Formula; Symmetry; Theory; Remark; Result
SiGe2P4; P2_1/m, monoclinic; PBEsol; -; "conventional cell volume 313.8 Å³; number of formula units Z 2"
HfSnO4; P-4m2, tetragonal; LDA+U; -; "conventional cell volume 65.23 Å³; number of atoms in the cell 6; volume per atom 10.87 Å³"
zincblende zinc(II) oxide; -; LDA+U; -; "conventional cell volume 85.88 Å³; number of formula units Z 4"
GaInSb2; C2/m, monoclinic; PBE; -; conventional cell volume (8 atoms) 209.1 Å³
KIO2Cl2; Cmcm, orthorhombic; r²SCAN+rVV10; -; "conventional cell volume 603.4 Å³; number of atoms in the cell 24"
palladium monotelluride (PdTe); R-3m, rhombohedral; r²SCAN+rVV10; -; conventional cell volume (hexagonal axes, 12 atoms) 271.5 Å³
LaPd2; P6/mmm, hexagonal; PBE; -; conventional cell volume (3 atoms) 69.78 Å³
CoMn2S3; Cmc2_1, orthorhombic; r²SCAN+rVV10; -; "conventional cell volume 479.0 Å³; number of atoms in the cell 24"
W3TiSi2C6; P31m, trigonal; PBEsol; -; "conventional cell volume 143.5 Å³; number of atoms in the cell 12"
inverse spinel copper(II) ferrite; Imma, orthorhombic; r²SCAN+D3; D3 may have made this false; "conventional cell volume (Z = 4) 290.4 Å³; volume per atom 10.37 Å³"
Ca3NbN3; Cmcm, orthorhombic; r2SCAN; -; conventional cell volume (28 atoms) 477.7 Å³
Hf2Pd; I4/mmm, tetragonal; r2SCAN; -; "conventional cell volume (Z = 2) 115.6 Å³; volume per atom 19.27 Å³"
AuAl2S3I; Cm, monoclinic; PET-MAD-S 1.6 (machine-learned potential); -; "conventional cell volume 338.2 Å³; number of formula units Z 2"
KTiOSe; Pmm2, orthorhombic; PBEsol; -; conventional cell volume (Z = 1) 92.26 Å³
Sr2TiSnO6; Fm-3m, cubic; PBEsol; -; conventional cell volume (Z = 4) 502.6 Å³
CaRh3Sn2; P6mm, hexagonal; r2SCAN; -; conventional cell volume (Z = 1) 119.5 Å³